Calculated properties

PBEsol+D3 predicts that zinc-blende indium monophosphide has a conventional cell volume of 198.7 Å³ and a number of formula units Z of 4.
r2SCAN gives Gd2Mo2O7 (space group Fd-3m) a cell volume V (88 atoms) of 1108 Å³.
r2SCAN+rVV10 gives BTe (space group P-3m1) a unit cell volume of 84.48 Å³ and a number of formula units Z of 2.
PBEsol gives Zn3NiO4 (space group Cmmm) (remark: not the ground state) a unit-cell volume of 152.0 Å³, a number of formula units Z of 2 and a volume per atom of 9.498 Å³.
PET-OMAD-S+D3(BJ) (machine-learned potential) predicts that potassium hexafluorobromate(V) (KBrF6) (space group R-3m) has a volume of the conventional unit cell (hexagonal axes, 24 atoms) of 358.6 Å³.
PBEsol gives RhCu (space group P-6m2) a cell volume (2 atoms) of 25.42 Å³ and a volume per atom of 12.71 Å³.
HSE06 gives δ-MoN (space group P63mc) a cell volume V (16 atoms) of 157.1 Å³.
r2SCAN gives GaAlBi (space group P-1) a cell volume (Z = 2) of 143.0 Å³.